Calculated properties

r2SCAN with HSE06 band edges predicts that an Ag_i center in AgCu2PS4 (I-42m) (in the growth regime where the defect forms most readily) (remark: further charges may be stable) has a formation energy with Fermi level at valence band top (charge +1) of 0.70 eV, a formation energy with Fermi level at valence band top (charge 0) of 2.57 eV and a formation energy with Fermi level at valence band top (charge -1) of 4.36 eV. r2SCAN with HSE06 band edges predicts that a H_i center in X2 phase yttrium monosilicate (in the growth regime where the defect forms most readily) has a formation energy with Fermi level at valence band top (charge +1) of -2.23 eV and a formation energy with Fermi level at valence band top (charge -1) of 6.13 eV. r2SCAN+rVV10 with HSE06 band edges predicts that Sn on In's site in AgCuInGaTe4 (I-4) (in the growth that favours it most) has a formation energy with Fermi level at valence band top (charge +1) of 0.10 eV, a formation energy with Fermi level at valence band top (charge 0) of 0.78 eV and a formation energy with Fermi level at valence band top (charge -1) of 1.79 eV. r2SCAN with HSE06 band edges predicts that a Co_Ni center in hexagonal perovskite barium nickel trioxide (in the growth regime where the defect forms most readily) has a formation energy with Fermi level at valence band top (charge +1) of -1.26 eV, a formation energy with Fermi level at valence band top (charge 0) of 0.06 eV and a formation energy with Fermi level at valence band top (charge -1) of 2.20 eV.